Simulation summary

Within PBEsol, Cs2Pb2ICl3Br2 (space group #69) is found to have a unit-cell volume of 1569 Å³ and a number of formula units Z of 4. Within revTPSS, β-tridymite SiO2 (space group P63/mmc) is found to have a unit-cell volume of 206.8 Å³ and a number of formula units Z of 4. TaSi2 (space group I4/mmm) was studied in PBEsol, where its unit-cell volume equals 86.30 Å³ and its number of atoms in the cell equals 6. Within PBE+D3(BJ)-ATM, Ti2HfCN2 (space group #5) is found to have a unit-cell volume (12 atoms) of 124.7 Å³. Within rVV10, Sc3HF2Br3I3 (space group #8) is found to have a unit-cell volume of 553.0 Å³ and a number of formula units Z of 2. In3N2P (space group #156) was studied in PBEsol, where its unit-cell volume (Z = 2) equals 219.3 Å³. HgPO2I (space group #11) was studied in LDA, where its unit-cell volume equals 182.6 Å³, its number of formula units Z equals 2 and its volume per atom equals 18.26 Å³. Within r2SCAN+rVV10, Li4SbBr (space group #88) is found to have a unit-cell volume of 556.8 Å³ and a number of formula units Z of 4. GaAlSb2 (space group #115) was studied in PBEsol, where its unit-cell volume equals 115.2 Å³ and its number of atoms in the cell equals 4. Within PBEsol, Ti2C (dititanium carbide) (space group #162) is found to have a unit-cell volume of 114.3 Å³ and a number of atoms in the cell of 9. zircon-type praseodymium chromate(V) was studied in r2SCAN, where its unit-cell volume (24 atoms) equals 351.1 Å³. Pb3GeSe4 (space group #12) was studied in rVV10, where its unit-cell volume equals 992.6 Å³, its number of formula units Z equals 4 and its volume per atom equals 31.02 Å³. Within PBE, CaGaSiH (space group #156) is found to have a unit-cell volume of 69.22 Å³ and a number of atoms in the cell of 4. Mn3Pd12Ga (space group #99) was studied in r2SCAN, where its unit-cell volume equals 237.4 Å³, its number of atoms in the cell equals 16 and its volume per atom equals 14.84 Å³. Within WC, Cs2AgSbI6 (space group P4/mmm) is found to have a unit-cell volume of 418.8 Å³ and a number of atoms in the cell of 10. ScNiAs (space group F-43m) was studied in PBEsol, where its unit-cell volume (Z = 4) equals 191.1 Å³. Within PBEsol, Sc4PTeS2 (space group #74) is found to have a unit-cell volume of 624.2 Å³ and a number of atoms in the cell of 32. Within rev-vdW-DF2, SnZnS2 (space group #187) is found to have a unit-cell volume (Z = 2) of 223.3 Å³. Within r2SCAN, Mn5GaS8 (space group F-43m) is found to have a unit-cell volume of 1056 Å³ and a number of formula units Z of 4. Sc2Al (space group #194) was studied in r2SCAN, where its unit-cell volume (6 atoms) equals 127.7 Å³. Within PBEsol, hexagonal CoNiP (space group #189) is found to have a unit-cell volume of 93.83 Å³, a number of formula units Z of 3 and a volume per atom of 10.43 Å³. Li2SrCaN2 (space group #11) was studied in r2SCAN, where its unit-cell volume (12 atoms) equals 183.2 Å³. Within PBE0, gray arsenic (remark: it relaxed far from the starting structure) is found to have a unit-cell volume (hexagonal axes) of 184.7 Å³ and a number of atoms in the cell of 6. In2AlAs2Sb (space group #119) was studied in PET-MAD-S 1.6 (machine-learned potential), where its unit-cell volume equals 340.6 Å³ and its number of atoms in the cell equals 12. Ba3Lu2Se6 (space group #139) was studied in PBEsol, where its unit-cell volume equals 700.8 Å³, its number of formula units Z equals 2 and its volume per atom equals 31.85 Å³. Within r2SCAN+rVV10, BiGa2O5 (space group #58) is found to have a unit-cell volume of 732.8 Å³ and a number of atoms in the cell of 64. NaIn2Se2 (space group R-3m) was studied in r2SCAN+rVV10, where its unit-cell volume (hexagonal axes, Z = 3) equals 374.5 Å³. In2Ga2PAs3 (space group #25) was studied in PBEsol, where its unit-cell volume equals 197.1 Å³ and its number of formula units Z equals 1. cubic K3Bi (space group Fm-3m) was studied in PBEsol, where its unit-cell volume (Z = 4) equals 625.4 Å³ and its volume per atom equals 39.09 Å³. Cu3Au-type TiZn3 was studied in rev-vdW-DF2, where its unit-cell volume (Z = 1) equals 59.14 Å³. Ta6AgAu (space group P4/mmm) was studied in PBEsol, where its unit-cell volume (16 atoms) equals 279.1 Å³. Within PBEsol, MgTiIrAl (space group F-43m) is found to have a unit-cell volume of 237.6 Å³, a number of formula units Z of 4 and a volume per atom of 14.85 Å³.